Computed values

With GFN1-xTB (tight binding), we obtain for SnPb3Se4 (#160) a volume of the unit cell (hexagonal axes) of 603.7 Å³ and a number of formula units Z of 3.

With PBEsol, we obtain for Sn7C (Pm) a conventional cell volume of 231.2 Å³ and a number of formula units Z of 1.

Calculations on YZr4N4 (#87) with r2SCAN yield a volume of the conventional unit cell (18 atoms) of 252.2 Å³.

Calculations on Sc5Hf2Ta3Os10 (#139) with PBEsol yield a unit cell volume of 640.4 Å³, a number of atoms in the cell of 40 and a volume per atom of 16.01 Å³.

With LDA, we obtain for Al2GaAsP2 (#119) a conventional cell volume (12 atoms) of 249.8 Å³.

With r2SCAN, we obtain for HfInTe2 (R-3m) a cell volume (hexagonal axes, Z = 3) of 404.3 Å³.

Calculations on Sn4GeC3 (#215) with PET-MAD-S 1.6 (machine-learned potential) yield a unit cell volume (8 atoms) of 150.6 Å³.

With LDA, we obtain for sodium monoxide (#225) a cell volume of 159.8 Å³ and a number of formula units Z of 4.